Calculations on Co2PdGeSi2 (P4/mmm) with PBEsol+SOC yield a calculated band-gap energy of 0.00 eV. Calculations on monoclinic Lu₂UO₆ (P2/c) (temperature: 900, bands: hse06, carriers: electrons, doping: 19) with AMSET without the carriers' screening of phonons (r²SCAN's bands fitted to HSE06's, with spin-orbit coupling) yield a Seebeck coefficient calculated with AMSET at 900 K and an electron concentration of 10¹⁹ cm⁻³ of -623 uV/K, an AMSET-calculated power factor (PF) at 900 K, maximised over electron concentration of 0.5 μW/(cm K²), an n-type PF_max at 900 K (AMSET, best axis) of 1.2 μW/(cm K²), a ratio of the maximum n-type power factor along the best axis to the worst-axis power factor at the same carrier concentration (AMSET, 900 K) of 15.2 and a maximum n-type thermoelectric figure of merit at 900 K for an assumed κL of 0.04.